Computed values

Compound & Space group & Theory & Unit cell volume [Å³] & Number of formula units Z & Volume per atom [Å³] \\
\hline
Ta$_2$WMoN$_4$ & Pmm2, #25 & PBEsol & 82.41 & 1 & 10.30 \\